Computed values

## Fe2B2O5 (space group P1)
r2SCAN+U results
largest sphere-integrated spin magnetic moment: 3.45 Bohr magnetons

## Sr2ScPd3Sb4 (space group P-4m2, tetragonal)
DFT-r2SCAN results
wavelength of the reflectance dip: 650 nm
reflectivity at the dip: 33 %